r²SCAN+rVV10 predicts that TaRhO4 [I4_1md, tetragonal] has a conventional cell volume of 267.4 Å³ and a number of formula units Z of 4.
PBEsol predicts that NiIrSi4 [P4/mmm, tetragonal] has a conventional cell volume (6 atoms) of 84.72 Å³.
r2SCAN predicts that ZnIr2La2 [Immm, orthorhombic] has a conventional cell volume (Z = 2) of 220.3 Å³.
HSE06 predicts that V2TaO6 [P1, triclinic] has a conventional cell volume (9 atoms) of 102.5 Å³ and a volume per atom of 11.39 Å³.
PBE gives Ba2SeS3 [P1, triclinic] a conventional cell volume of 185.8 Å³ and a number of formula units Z of 1.
PET-MAD-S 1.6+D3(BJ) (machine-learned potential) predicts that Sr2NaO6At [Fm-3m, cubic] has a conventional cell volume (Z = 4) of 563.2 Å³ and a volume per atom of 14.08 Å³.
r2SCAN gives Ni8V2Ge [C2/m, monoclinic] a conventional cell volume of 244.0 Å³ and a number of formula units Z of 2.
PET-OMAD-S (machine-learned potential) predicts that Y4AgZn [P4/mmm] has a conventional cell volume of 153.2 Å³ and a number of atoms in the cell of 6.
MACE-MPA-0 (machine-learned potential) gives CdZnBaO3 [Imm2, orthorhombic] a conventional cell volume of 185.6 Å³ and a number of atoms in the cell of 12.
r²SCAN+rVV10 gives CdBaCl4 [I4_1/a, tetragonal] a conventional cell volume (24 atoms) of 702.0 Å³.
r²SCAN+D4 predicts that ordered InSe0.75S0.25 [P3m1, trigonal] has a conventional cell volume (8 atoms) of 232.0 Å³.
r2SCAN predicts that Al3PAs2 [Imm2, orthorhombic] has a conventional cell volume of 264.4 Å³ and a number of formula units Z of 2.
MACE-MPA-0 (machine-learned potential) gives LaCO [C2/m, monoclinic] a conventional cell volume (Z = 4) of 210.6 Å³.
PBE gives antifluorite K2Te a conventional cell volume of 551.6 Å³ and a number of formula units Z of 4.
MACE-MPA-0+D3(BJ) (machine-learned potential) predicts that AsSeBr [P2_1/m, monoclinic] has a conventional cell volume of 164.6 Å³ and a number of formula units Z of 2.
r2SCAN predicts that La3AlS6 [Pnn2] has a conventional cell volume (Z = 4) of 939.6 Å³ and a volume per atom of 23.49 Å³.
SCAN predicts that LiH [Fm-3m, cubic] has a conventional cell volume of 64.85 Å³ and a number of atoms in the cell of 8.
r2SCAN gives cubic InN a conventional cell volume of 125.3 Å³ and a number of formula units Z of 4.
BEEF-vdW gives PbIr [Cmcm, orthorhombic] a conventional cell volume of 177.4 Å³ and a number of atoms in the cell of 8.
r2SCAN predicts that Ir5Nb2Ta2 [Immm, orthorhombic] has a conventional cell volume of 284.9 Å³ and a number of formula units Z of 2.
r2SCAN gives Rh3Lu [Pm-3m, cubic] a conventional cell volume of 62.72 Å³, a number of atoms in the cell of 4 and a volume per atom of 15.68 Å³.
r²SCAN+D3 gives VMgO4H2 [P2_1/c, monoclinic] a conventional cell volume (16 atoms) of 124.6 Å³ and a volume per atom of 7.790 Å³.
MACE-MPA-0 (machine-learned potential) gives In3MgBa [I-4m2, tetragonal] a conventional cell volume (10 atoms) of 302.1 Å³.
PET-OMAD-S (machine-learned potential) predicts that PbSnGe2 [P3m1, trigonal] has a conventional cell volume (4 atoms) of 120.4 Å³ and a volume per atom of 30.11 Å³.